At the HSE06 level, CsKMoOF5 in Imm2, #44 shows a unit cell volume of 373.1 Å³, a number of formula units Z of 2 and a volume per atom of 20.73 Å³.